Calculated properties

| Formula | Space group | Theory | Result |
|---|---|---|---|
| FeB-type MnB | Pnma, No. 62 | GGA-PBEsol | cell volume (Z = 4) 65.78 Å³ |
| Sr3Sn2O7 | Cmcm, No. 63 | r²SCAN | cell volume 681.6 Å³; number of atoms in the cell 48; volume per atom 14.20 Å³ |